Calculated properties

GGA-PBEsol predicts that FeCo<sub>3</sub> (Pm-3m, cubic) (remark: doubtful) has a unit cell volume (4 atoms) of 42.59 Å³ and a volume per atom of 10.65 Å³.

GGA-PBEsol predicts that KCd2InSe2S2 (Fmm2) has a conventional cell volume of 907.9 Å³, a number of atoms in the cell of 32 and a volume per atom of 28.37 Å³.

GGA-PBEsol predicts that SrCaZnTe<sub>3</sub> (Cmcm, orthorhombic) has a conventional cell volume (24 atoms) of 731.0 Å³ and a volume per atom of 30.46 Å³.

GFN1-xTB (tight binding) predicts that GaAl<sub>6</sub>As<sub>6</sub>Sb (R3m, rhombohedral) has a volume of the conventional unit cell (hexagonal axes, Z = 3) of 948.2 Å³ and a volume per atom of 22.58 Å³.

r²SCAN+rVV10 gives Ta<sub>2</sub>NiGe (P2<sub>1</sub>/m, monoclinic) a unit cell volume of 121.2 Å³ and a number of atoms in the cell of 8.

r²SCAN+rVV10 predicts that Tl<sub>2</sub>B<sub>12</sub>H<sub>12</sub> (Fm-3, cubic) has a volume of the unit cell (Z = 4) of 1181 Å³ and a volume per atom of 11.36 Å³.

GGA-PBE predicts that Rb<sub>2</sub>PtF<sub>6</sub> (P-3m1, trigonal) has a cell volume of 160.3 Å³ and a number of atoms in the cell of 9.

r²SCAN gives Ti<sub>5</sub>Mo<sub>4</sub>Cu (P4/mmm, tetragonal) a unit cell volume of 155.1 Å³ and a number of formula units Z of 1.

r²SCAN predicts that CaZn<sub>3</sub>Al<sub>2</sub> (P6<sub>3</sub>/mmc, hexagonal) has a unit cell volume (36 atoms) of 648.0 Å³.

r²SCAN predicts that Pu<sub>2</sub>RhCu<sub>3</sub> (R-3m, rhombohedral) has a unit cell volume (hexagonal axes) of 300.1 Å³ and a number of formula units Z of 3.

r²SCAN+rVV10 predicts that LiBiO<sub>2</sub> (Iba2, orthorhombic) has a cell volume (32 atoms) of 463.4 Å³.

r²SCAN gives TaSn (I4/mmm, tetragonal) a cell volume V (8 atoms) of 179.7 Å³.

GGA-PBE gives RbMoN<sub>2</sub> (R-3m, rhombohedral) a unit-cell volume (hexagonal axes, Z = 3) of 167.5 Å³.

r²SCAN predicts that Li<sub>2</sub>TiN<sub>2</sub> (P-3m1, trigonal) has a cell volume (Z = 1) of 43.70 Å³.

r²SCAN gives rock-salt LaS (Fm-3m, cubic) a volume of the unit cell (8 atoms) of 204.2 Å³ and a volume per atom of 25.53 Å³.

GGA-PBEsol gives Hf2TiN3 (P-3m1) a unit-cell volume of 64.33 Å³, a number of atoms in the cell of 6 and a volume per atom of 10.72 Å³.